First-principles data

With r²SCAN, we obtain for Mg2Ca7N6 (space group C2/m) a constant-volume heat capacity (Cv, 50 K) of 44 J/(mol K), a constant-volume heat capacity (Cv, 100 K) of 132 J/(mol K), a constant-volume heat capacity (Cv, 200 K) of 258 J/(mol K), a constant-volume heat capacity (Cv, 298 K) of 312 J/(mol K), a constant-volume heat capacity (Cv, 600 K) of 357 J/(mol K) and a constant-volume heat capacity (Cv, 1000 K) of 368 J/(mol K).